Computed values

Li2Mg(CO3)2 (P-1) / hybrid DFT (HSE06) / formation energy -2.02 eV/atom
wurtzite magnesium telluride (P6_3mc) / GW (G₀W₀@LDA) / calculated band gap 3.58 eV [experiment: band gap = 3.49 eV (β, wurtzite, direct)]
Sc3PdC4 (Immm) / DFT (r2SCAN) / volume 11.8 Å³/atom
YGaN2 (I-42d) / PET-OMAD-S (machine-learned potential) / formation energy -1.00 eV/atom
MoCr2Si6 (I4/mmm) / DFT (r2SCAN) / density 5.56 g/cm³ / energy above competing phases 19 meV/atom / cohesive energy 4.83 eV/atom / states at Fermi level 0.06 per eV per atom
wurtzite CdS (P63mc), +1.5% biaxial strain in the (0001) plane, other dimensions held / Stillinger-Weber (force field) / energy relative to the unstrained cell 5.218 meV/atom / mean in-plane stress, positive in tension 2.183 GPa
B2NP (Amm2) / PBE+D3 / formation energy -0.46 eV/atom
AuCrSeS (R3m) / r2SCAN+rVV10, averaged at 300 K / mean hole mass 0.57 mₑ
RbCoF4 (P4/mmm) / r2SCAN+U / largest atomic moment 3.09 μB / magnetisation 0.00 T / lead of parallel spins over the best other order -140 meV per magnetic atom
ThSi2-type yttrium disilicide / r2SCAN+rVV10 / density 4.22 g/cm³ / energy above competing phases 74 meV/atom / cohesive energy 5.25 eV/atom / states at Fermi level 0.41 per eV per atom [experiment: density = 4.39 g/cm³ (tetragonal, theoretical density)]
Hg3CrO6 (P-1), spin polarisation off / r2SCAN+rVV10 / calculated least direct gap 1.57 eV
TiWCo6 (P-6m2) / DFT (r2SCAN) / volume 11.2 Å³/atom
KSn2SbTe4 (C2/m) / r2SCAN+rVV10 / density 5.55 g/cm³ / energy above competing phases 6 meV/atom / cohesive energy 3.03 eV/atom
RbAgO2 (Cmcm) / r2SCAN+rVV10 / formation energy -0.78 eV/atom
B3N2As (I-4m2) / PET-OMAD-S (machine-learned potential) / volume 8.1 Å³/atom
BaAg2ZrS4 (I222) / DFT (r2SCAN) / formation energy -1.33 eV/atom